DFT results

Ru₂Rh₅Pt₂ (P1̄, #2) was studied in r2SCAN, where its Ru 4d projected DOS at the Fermi level (states/eV per Ru atom) equals 1.14, its Rh 4d projected DOS at the Fermi level (states/eV per Rh atom) equals 1.17 and its Pt 5d projected DOS at the Fermi level (states/eV per Pt atom) equals 0.73.
Within r2SCAN, In₂Sn (Fm3̄m, #225) is found to have a CIELAB lightness L* of 84, a CIE 1976 a* coordinate of 4, a CIE 1976 b* coordinate of -9 and a C* value in CIELAB color space of 10.
Within r2SCAN, WPd9Zn2 (P4/mmm) is found to have a CIELAB lightness L* of 84, a CIE 1976 a* coordinate of 2, a CIE 1976 b* coordinate of 3 and a C* value in CIELAB color space of 4.
An ultrathin sheet of SbS₂ (C2/m, #12) (2 layers) was studied in HISS (remark: doubtful), where its E_vac − E_VBM equals 5.9 eV.
Within r2SCAN, HfCo₂P₂ (I4/mmm, #139) is found to have a 400–700 nm absorption cross section per volume of a sphere in water in the small-particle limit of 14 μm²/μm³ and a 700–1350 nm absorption cross section per volume of a sphere in water in the small-particle limit of 4.5 μm²/μm³.
Within HSE06, the (010) face of Ir₃Si₅ (P2₁/c, #14) (top layer half a layer of Ir₂Si₂, then Si, 2 Ir, Si, Si, 2 Si, 2 Ir, Si, Si, Ir, 2 Si, 2 Si, Ir, Si, Si, 2 Ir, 2 Si, Si, Si, 2 Ir, Si, Ir₂Si₂ and Si, from the bulk band edges) is found to have an E_vac − E_VBM of 5.0 eV.
Y₂Cu₄GaSi₃ (P4̄m2, #115) was studied in r2SCAN, where its 400–700 nm absorption cross section per volume of a sphere in water in the small-particle limit equals 15 μm²/μm³ and its 700–1350 nm absorption cross section per volume of a sphere in water in the small-particle limit equals 8.0 μm²/μm³.
Tl₂Zn₂CrSe₄ (C2/m, #12) was studied in r2SCAN+rVV10 shifted to the HSE06 gap, where its computed blueshift of the absorption onset from the bandgap equals 0.66 eV, its threshold energy for direct absorption of 10 per micrometer equals 2.79 eV, its α at 589 nm (direct transitions only) equals 0.00 per μm and its photovoltaic efficiency limit of a 0.5 μm film from direct optical transitions equals 11.6 %.
EuNi4Sb2 (P42/mnm) was studied in HSE12s, where its density of states within about 0.4 eV of the Fermi energy equals 0.297 states/eV per atom, its spin polarization near the Fermi level equals 2.44 % and its largest local spin magnetic moment μ_spin equals 6.907 Bohr magnetons.
Within r2SCAN+rVV10 with HSE06 band edges, a face-centered cubic Pt(100)/tetragonal CdSiAs₂(110) stack (remark: this method failed a lab check: a barrier's change between two metals on one substrate) is found to have a φ_Bn of 0.398 eV and a φ_Bp of 1.06 eV.
Conduction electrons in AgHfVO₅ (C2/c, #15) was studied in HSE06 + spin-orbit coupling, where its Seebeck coefficient S at T = 600 K and doping concentration 1e+18 cm⁻³ equals -698 μV/K, its Seebeck coefficient S at T = 600 K and doping concentration 1e+19 cm⁻³ equals -500 μV/K, its Seebeck coefficient S at T = 600 K and doping concentration 1e+20 cm⁻³ equals -307 μV/K and its Seebeck coefficient S at T = 600 K and doping concentration 1e+21 cm⁻³ equals -134 μV/K.
SrPtCu₂ (R3m, #160) was studied in r2SCAN, where its cell volume per atom equals 21 Å^3/atom.
Sr₄SnSi₃ (Pmm2, #25) was studied in r2SCAN, where its cell volume per atom equals 30 Å^3/atom.
A neutral carbon-on-nitrogen antisite defect (CN) in MnHgC₄N₄S₄ (P1, #1) (28-atom cell, from the pure elements) was studied in r2SCAN, where its ΔE_f equals 3.3 eV.
AgCdVO₄ (Pnma, #62) was studied in r2SCAN, where its bulk modulus K equals 105 GPa.
Tellurium on the selenium site (TeSe) in Pd₅HgSe (P4/mmm, #123) (1 in 4) was studied in r2SCAN+SOC, where its density of states within about 0.4 eV of the Fermi energy equals 0.356 states/eV per atom.